Simulation summary

Within r2SCAN meta-GGA, Mg₂ZnAl (Amm2) is found to have a unit-cell volume of 149.0 Å³, a number of formula units Z of 2 and a volume per atom of 18.63 Å³. Au₂CuPbTe₄ (I-42m) was studied in DFT (PBEsol), where its unit-cell volume (16 atoms) equals 485.6 Å³. NiRu₃Si₈ (Pm-3m) was studied in DFT (PBE), where its unit-cell volume equals 176.7 Å³ and its number of formula units Z equals 1. TaWIr₃Co₃ (Amm2) was studied in HSE06 hybrid DFT, where its unit-cell volume (16 atoms) equals 217.8 Å³.